Calculated properties

| formula | symmetry | method | unit cell volume [Å³] | number of formula units Z |
|---|---|---|---|---|
| hexagonal Ca2Cl3Br | P-6m2 | PBEsol | 205.3 | 1 |